crystal; space group; functional; result
Mg2CdZn3O6; R3; r2SCAN+rVV10; volume of the unit cell (hexagonal axes, Z = 3) 444.2 Å³
WZn3; Pm-3m; r2SCAN meta-GGA; volume of the unit cell (4 atoms) 55.80 Å³
NdRe6Si2; P4/mmm; r2SCAN meta-GGA; "volume of the unit cell (9 atoms) 146.3 Å³; volume per atom 16.26 Å³"
Zr2CoNiIn; Cmmm; DFT (PBE); volume of the unit cell (Z = 4) 344.8 Å³
Ca3NpN4; I4/mmm; r2SCAN meta-GGA; volume of the unit cell (Z = 2) 232.8 Å³
Ga3AlN2As2; Pmm2; DFT (PBEsol); volume of the unit cell (8 atoms) 129.5 Å³
In4SiO8; C2/m; MACE-MPA-0 (machine-learned potential); volume of the unit cell (Z = 2) 354.7 Å³
anhydrite (CaSO4); Cmcm; DFT (PBEsol); volume of the unit cell (24 atoms) 304.1 Å³